Calculations on Ca4MgAu (F-43m) with r2SCAN meta-GGA yield an electric field gradient V_zz at Mg of -0.50 ×10²¹ V/m², an EFG asymmetry (Mg) of 0.00, a magnitude of e²qQ/h at the Mg site of 2.40 MHz and a highest Mg NQR frequency of 0.721 MHz. Calculations on TbNiB₄ (I4/mmm) with r2SCAN meta-GGA yield a plasma frequency of 2.84 eV, an rms electron group velocity at E_F of 3.31 ×10⁵ m/s, a product of resistivity and mean free path of 22.3 ×10⁻¹⁶ Ω m², a ħω_p,min of 2.80 eV, a ħω_p (max) of 2.90 eV and a figure of merit ρλ along the optimal transport axis of 21.4 ×10⁻¹⁶ Ω m². Calculations on KTlCaBr₆ (P3̄1c) with r²SCAN+rVV10 yield a volume of 35.0 A^3/atom. Calculations on SrPb₃S₄ (R3̄m) with DD-RSH-CAM yield a computed direct gap E_g,dir of 1.422 eV. Calculations on MoBO₃ (P6₃22) with r2SCAN meta-GGA yield a formation energy from the elements of -2.10 eV atom⁻¹. Calculations on TaV₅C₆ (C2/m) with r2SCAN meta-GGA yield a compression modulus of 304 GPa. Calculations on ScZr2Ni3Al3 (Amm2) with r2SCAN meta-GGA yield an imaginary part of the dielectric constant due to interband transitions at 3 eV of 17 and an imaginary part of the dielectric constant due to interband transitions at 5 eV of 8.3. With r2SCAN meta-GGA, we obtain for Sc₃Hf₄ZrN₈ (R3̄m) a Sc 3d orbital occupancy per atom of 1.6, an occupied Sc 3d band center relative to the Fermi level of -4.14 eV, a Hf 5d orbital occupancy per atom of 2.3, an occupied Hf 5d band center relative to the Fermi level of -4.82 eV, a Zr 4d orbital occupancy per atom of 2.5 and an occupied Zr 4d band center relative to the Fermi level of -4.31 eV.